DFT-r2SCAN gives CaPtAs$_{2}$O$_{8}$ (C2/m) (ε$_{biax}$ = +2% in the (001) plane, all other strains zero) (remark: doubtful: two programs disagree under PBEsol) a shortest distance from O to its first shell of neighbours of 1.646 Å.